Compound	Space group	Theory	Result
O2S3Sb3	I4/mmm, tetragonal	r2SCAN+rVV10	conventional cell volume (Z = 4) 605.4 Å³
IrSeSn	P2_1/c, monoclinic	r2SCAN meta-GGA	conventional cell volume 244.4 Å³; number of atoms in the cell 12
MgGeSb2	I-42d	r2SCAN+rVV10	conventional cell volume 496.6 Å³; number of atoms in the cell 16
AlMo2Rh	Pmm2, orthorhombic	AM05	conventional cell volume (4 atoms) 58.21 Å³; volume per atom 14.55 Å³
AsBePRb4	P1, triclinic	PET-MAD-S 1.6 (machine-learned potential)	conventional cell volume (Z = 3) 776.3 Å³; volume per atom 36.97 Å³
CLu2	R-3m, rhombohedral	r2SCAN+D4	conventional cell volume (hexagonal axes, Z = 3) 183.6 Å³
HfPbSe3Te	P3m1, trigonal	HSE06+D3(BJ)	conventional cell volume (6 atoms) 156.0 Å³; volume per atom 26.01 Å³
Ru3Ti	Pm-3m, cubic	r2SCAN meta-GGA	conventional cell volume (Z = 1) 55.96 Å³
O	C2/m, monoclinic	r2SCAN meta-GGA	conventional cell volume 195.4 Å³; number of atoms in the cell 16
AlTiZr2	I4/mmm, tetragonal	TM	conventional cell volume 155.4 Å³; number of formula units Z 2
BiSb2Se2	C2/m, monoclinic	r2SCAN+D4	conventional cell volume 593.6 Å³; number of formula units Z 4
AgBeCuGeS4	I-4, tetragonal	HSE06 hybrid DFT	conventional cell volume 297.8 Å³; number of atoms in the cell 16